Formula	Space group	Theory	Result
RbTlNpSe3	P21/m	r2SCAN+rVV10	hole mass (along c) 1.5 m_e; hole mass (along b) 1.8 m_e; hole mass (normal to the bc plane) 15 m_e
Rb-K-Sr-Bi compound RbKSr₂Bi₂	P4mm, #99	r2SCAN+rVV10	hole mass (in the ab plane) 3.5 m_e; hole mass (along c) 5.8 m_e
C₇H₁₂N₆	P1̄, #2	r2SCAN+rVV10	hole mass (at 16° from c) 2.8 m_e; hole mass (at 19° from the normal to the ac plane) 5.2 m_e; hole mass (at 23° from a) 19 m_e
LiBaInF₆ (lithium barium indium fluoride)	P3̄1c, #163	r2SCAN	hole mass (in the ab plane) 12 m_e; hole mass (along c) 9.6 m_e
Ag₂TiI₆O₁₈	R3̄, #148	r2SCAN	hole mass (in the ab plane) 11 m_e; hole mass (along c) 21 m_e
C₆H₄AgN₅	P1̄, #2	r2SCAN+rVV10	hole mass (at 17° from [01−1]) 2.9 m_e; hole mass (along a) 4.7 m_e; hole mass (at 23° from [1−1−1]) 20 m_e
monoclinic potassium erbium tungstate	-	r2SCAN	hole mass (at 11° from the normal to the ab plane) 3.4 m_e; hole mass (at 11° from a) 4.4 m_e; hole mass (along b) 24 m_e
Al₂GeTe	I4̄2d, #122	r2SCAN+rVV10	hole mass (in the ab plane) 0.36 m_e; hole mass (along c) 0.53 m_e
YBi₃V₄O₁₆ (yttrium bismuth vanadium oxide)	C222, #21	r2SCAN	hole mass (along a) 0.75 m_e; hole mass (along b) 4.3 m_e; hole mass (along c) 6.4 m_e
C4H6O7Sr	P21	r2SCAN+rVV10	hole mass (along [101]) 1.8 m_e; hole mass (along b) 5.0 m_e
mercurous tungstate	C2/c, #15	r2SCAN	hole mass (at 3° from [10−1]) 0.44 m_e; hole mass (at 26° from the normal to the ab plane) 0.97 m_e; hole mass (along b) 1.2 m_e
LaAuTe₂ (lanthanum gold telluride)	Pm, #6	r2SCAN+rVV10	hole mass (at 6° from the normal to the bc plane) 0.36 m_e; hole mass (along b) 1.9 m_e; hole mass (at 6° from c) 2.1 m_e